The (0001) surface of VCo2Ni in R-3m was studied in DFT-r2SCAN, where its r²SCAN adsorption energy E_ads of molecularly adsorbed H2S equals -0.63 eV. Within r²SCAN+rVV10, from the Fermi surface, TlBi3 in #229 is found to have an average plasma frequency of 9.12 eV. C11H20N2O2 in #7 was studied in r²SCAN+rVV10, where its c-axis electron effective mass equals 4.5 m_0 and its electron effective mass along the b axis equals 6.4 m_0. Within r²SCAN+rVV10, substitutional iron on the platinum site (Fe_Pt) (next to 3 S and 3 Se) in a sheet of VPt3S4Se4 (on 1 of 9 sublattice sites) is found to have a theoretical largest spacing between adjacent energy levels near the Fermi level of 0.228 eV and a theoretical energy separation between the highest filled and lowest empty states of 0.199 eV.